DFT results

## CoFe₂Ni₈Pt (space group Amm2, no. 38)
PET-OMat-S (machine-learned potential) results
unit-cell volume: 273.6 Å³
number of atoms in the cell: 24

## IrO2 (space group P42/mnm)
optB88-vdW results
volume of the conventional unit cell (6 atoms): 65.16 Å³

## SrZrRh2 (space group P4/mmm)
r²SCAN results
volume of the unit cell (4 atoms): 81.20 Å³

## AlAs₅Ga₂Sc₂ (space group I4̄m2, no. 119)
HISS results
unit cell volume: 497.3 Å³
number of atoms in the cell: 20
volume per atom: 24.86 Å³